Computed values

r²SCAN run on ZnRh3C in Pm-3m finished: atomic volume = 12.8 Å³/atom
r²SCAN run on In2ZnSiO6 in R3 finished: atomic volume = 10.6 Å³/atom
r²SCAN run on AlSc2B2 in Cmmm finished: atomic volume = 13.5 Å³/atom
r2SCAN+rVV10 run on PuRb2Br6 in Fm-3m finished: atomic volume = 34.8 Å³/atom
r2SCAN+rVV10 run on AgLi2AsSe4 in I-4 finished: atomic volume = 24.3 Å³/atom
BEEF-vdW run on Sc2SbBi in P63/mmc, (0001) biaxial strain, ε = +1% finished: atomic volume = 27.4 Å³/atom
r²SCAN run on BaSr2CaPd in P4/mmm finished: atomic volume = 44.2 Å³/atom
r²SCAN run on Mg4YCa in F-43m finished: atomic volume = 27.0 Å³/atom
r2SCAN+rVV10 run on AsTeO4Br in Pnma finished: atomic volume = 17.3 Å³/atom
MS-PBEl run on Ga2RhMg3 in Immm finished: atomic volume = 18.2 Å³/atom
r²SCAN run on PdAg7 in Fm-3m finished: atomic volume = 16.9 Å³/atom
r²SCAN run on Sr4Pd2Ag in Cm finished: atomic volume = 32.6 Å³/atom
r2SCAN+rVV10 run on PtCd2Br8 in C2/m finished: atomic volume = 30.3 Å³/atom
PBEsol run on Zr4Rh4Bi3Sb in P-43m finished: atomic volume = 21.2 Å³/atom
r2SCAN+rVV10 run on ordered CdIn0.5Al0.5SbTe in C2 finished: atomic volume = 33.2 Å³/atom
r²SCAN run on RhZnTi4 in P4/nmm, uniaxial strain ε = -1.5% along [110] finished: atomic volume = 15.6 Å³/atom